We ran DFT-r2SCAN on the amorphous Si0.7Sc0.3O1.59N0.18/GaN interface (remark: a learned potential made the glass) and found that its density of the insulating layer is 2.56 g/cm3 and its relative permittivity of the insulating film at optical frequencies is 2.62.
We ran DFT-r2SCAN on amorphous Ge0.9Y0.1O1.95 on GaN (remark: a learned potential made the glass) and found that its density of the insulating layer is 3.813 g/cm3 and its relative permittivity of the insulating film at optical frequencies is 2.725.